DFT results

compound & space group & case & method & result \\
\hline
GaAl2N3 & P3m1 & - & LDA & volume 11 Å³/atom \\
Zn2STe & P3m1 & +1% biaxial strain in the (0001) plane & PET-OMat-S (machine-learned potential) & volume 25 Å³/atom \\
IrTe$_6$Cl$_3$ & R-3c & - & HSE06 & calculated band gap 1.7 eV \\
LiSrVO4 & I-4 & - & r²SCAN+rVV10 & density 3.69 g/cm³; energy above competing phases 46 meV/atom; cohesive energy 5.74 eV/atom \\